crystal; symmetry; functional; remark; computed energy band gap [eV]
Bi2Pb3Te6; Cmcm; HSE; without spin-orbit coupling; 0.79